Crystal	Space group	Functional	Result
Ba3Ag2Zn	P4/mmm	r2SCAN meta-GGA	ε″ (interband, 3 eV) 6.1; ε″ (interband, 5 eV) 3.9
Nb4GaC2	R-3m	r2SCAN meta-GGA	ε″ (interband, 0.5 eV) 32; ε″ (interband, 0.75 eV) 32; ε″ (interband, 1 eV) 29; ε″ (interband, 1.25 eV) 23; ε″ (interband, 1.5 eV) 23; ε″ (interband, 2 eV) 26
ScGaAl	P63/mmc	r2SCAN meta-GGA	ε″ (interband, 0.5 eV) 22; ε″ (interband, 0.75 eV) 23; ε″ (interband, 1 eV) 31; ε″ (interband, 1.25 eV) 31; ε″ (interband, 1.5 eV) 27; ε″ (interband, 2 eV) 19
CoNi3Cu	R3m	r2SCAN meta-GGA	ε″ (interband, 0.5 eV) 75; ε″ (interband, 0.75 eV) 45; ε″ (interband, 1 eV) 31; ε″ (interband, 1.25 eV) 28; ε″ (interband, 1.5 eV) 25; ε″ (interband, 2 eV) 19
Sc2Pd2Ga3	C2/m	r2SCAN meta-GGA	ε″ (interband, 3 eV) 10; ε″ (interband, 5 eV) 8.7
MgCo4In	F-43m	r2SCAN meta-GGA	ε″ (interband, 0.5 eV) 63; ε″ (interband, 0.75 eV) 34; ε″ (interband, 1 eV) 28; ε″ (interband, 1.25 eV) 21; ε″ (interband, 1.5 eV) 20; ε″ (interband, 2 eV) 14
Hf2IrPt5	Pbam	r2SCAN meta-GGA	ε″ (interband, 3 eV) 30; ε″ (interband, 5 eV) 12
La2Ga3Sn3	Pmmm	r2SCAN meta-GGA	ε″ (interband, 0.5 eV) 66; ε″ (interband, 0.75 eV) 58; ε″ (interband, 1 eV) 53; ε″ (interband, 1.25 eV) 45; ε″ (interband, 1.5 eV) 40; ε″ (interband, 2 eV) 25
Ca2Co5C4	Fmmm	r2SCAN meta-GGA	ε″ (interband, 3 eV) 12; ε″ (interband, 5 eV) 8.8
BaSrMg2	P4/mmm	r2SCAN meta-GGA	ε″ (interband, 3 eV) 6.2; ε″ (interband, 5 eV) 2.0
Ba2SrAu3	P-3m1	r2SCAN meta-GGA	ε″ (interband, 3 eV) 3.1; ε″ (interband, 5 eV) 5.6
Ti6IrAu	Pm-3	r2SCAN meta-GGA	ε″ (interband, 0.5 eV) 68; ε″ (interband, 0.75 eV) 57; ε″ (interband, 1 eV) 52; ε″ (interband, 1.25 eV) 52; ε″ (interband, 1.5 eV) 42; ε″ (interband, 2 eV) 23
LaZr2Rh2	I4/mmm	r2SCAN meta-GGA	ε″ (interband, 0.5 eV) 54; ε″ (interband, 0.75 eV) 31; ε″ (interband, 1 eV) 25; ε″ (interband, 1.25 eV) 26; ε″ (interband, 1.5 eV) 25; ε″ (interband, 2 eV) 21
Sc4Cu2In5	P2/m	r2SCAN meta-GGA	ε″ (interband, 0.5 eV) 75; ε″ (interband, 0.75 eV) 49; ε″ (interband, 1 eV) 34; ε″ (interband, 1.25 eV) 24; ε″ (interband, 1.5 eV) 21; ε″ (interband, 2 eV) 16
SrMgAg2Zn2	P-3m1	r2SCAN meta-GGA	ε″ (interband, 3 eV) 9.6; ε″ (interband, 5 eV) 3.0
IrPdIn2	P4/mmm	r2SCAN meta-GGA	ε″ (interband, 3 eV) 13; ε″ (interband, 5 eV) 9.0